Calculated properties

NaTlCdTe2 (C2/m), neutral interstitial Li (Li_i), periodic cell with 30 atoms; r2SCAN meta-GGA; largest shift of a host atom: 0.189 Å
LiAlSi2O6 (C222), neutral interstitial Al (Al_i), periodic cell with 40 atoms; HSE06 hybrid DFT; largest shift of a host atom: 1.715 Å
Ca4HfNb3N8 (R-3m), neutral interstitial H (H_i), periodic cell with 32 atoms; r2SCAN meta-GGA; largest shift of a host atom: 0.137 Å
Sn2Si3 (Cm), neutral interstitial H (H_i), periodic cell with 30 atoms; r2SCAN meta-GGA; largest shift of a host atom: 0.661 Å
WP2 (C2/m), neutral W interstitial, 36-atom cell; r2SCAN meta-GGA; largest shift of a host atom: 0.367 Å